Simulation summary

crystal  space group  case  functional  remark  formation energy from the elements [eV/atom]  experiment
TaCoNiPt  Pmmm, #47  -  r²SCAN  -  -0.4  -
CsRbCdBr₄  P2₁/m, #11  -  r2SCAN+rVV10  -  -1.6  -
Fe2VO4(AsO4)  Pmmn  -  r2SCAN+U  -  -1.8  -
PdRh₂Pt  I-4m2, #119  -  HSE06  doubtful: it includes the strain energy of another functional's geometry  0.0  -
RbNiP  P4/nmm, #129  -  r2SCAN+rVV10  -  -0.5  -
La₂MgIn₅  I4/mmm, #139  -  r²SCAN  -  -0.5  -
CaPd5AlGa  I4mm  -  MS0  -  -0.8  -
2-manganese tetraphosphide  -  -  PBEsol  -  -0.5  -
La₈IrAg₂  C2/m, #12  -  r²SCAN  -  -0.3  -
Sr(NO3)2  Pa-3  -  PBEsol  -  -1.2  formation enthalpy = -975.9 kJ/mol (298 K)
chalcopyrite lithium indium telluride  I-42d, #122  -  PBE  -  -0.6  -
O₂BrF  Cc, #9  -  LDA  doubtful: it includes the strain energy of another functional's geometry  -0.4  -
lanthanum chloromolybdate (LaMoO₄Cl)  P2₁/c, #14  -  r²SCAN  -  -2.8  -
RbLiCuSe₂  I-4m2, #119  -  SevenNet-0 (machine-learned potential)  -  -0.8  -
AlInGa₆Te₆S₂  Cm, #8  -  rev-vdW-DF2  -  -0.4  -
Mn8CN  Fm-3m  -  r²SCAN  -  -0.1  -
Pb₄(BO₃)₂(SO₄)  P2₁/c, #14  -  LDA  -  -1.9  -
CuHg₂TlTe₄  Cm, #8  -  HSE06  -  -0.2  -
HfGe₅N₈  F-43m, #216  -  r²SCAN  -  -0.3  -
MgAl4SiP6  P21  -  r²SCAN  -  -0.7  -
C₁₂H₁₅N₇O₂  P2₁/m, #11  -  r2SCAN+rVV10  -  -0.2  -
WZrC₂  P-6, #174  -  r2SCAN+SOC  -  -0.1  -
Ag2InScO4  P-3m1  -  PBEsol  -  -1.7  -
PbSi₇C₂  Cm, #8  -  r²SCAN  -  0.3  -
CuCr2O4  I41/amd  -  HSE06  -  -1.9  formation enthalpy = -1293.3 kJ/mol (tetragonal, 298 K)
Tl₂SBr₃Cl₃  Fmm2, #42  -  LDA  -  -0.7  -
W₃Te₂  P2₁/m, #11  spin-paired calculation  r2SCAN+rVV10  -  0.2  -
Ag₀.₆₂₅Cu₀.₃₇₅AlTe₂  I-42d, #122  random alloy  r2SCAN+rVV10  -  -0.4  -
C₄H₄CuO₆  P2₁2₁2, #18  -  r2SCAN+rVV10  -  -0.8  -
LaAg₃Al  I4mm, #107  -  r2SCAN+SOC  doubtful: it includes the strain energy of another functional's geometry  -0.2  -
Sc₃O₄  P2/c, #13  -  r²SCAN  -  -3.5  -
La2O2(CO3)  Cmcm  -  r²SCAN  -  -3.0  -